Computed values

We ran r2SCAN on FeB-type HfSi (under an applied pressure of 5 GPa) and found that its longest Si–X distance (X = first-shell neighbor) is 2.848 angstrom and its volumetric strain is -2.922 %.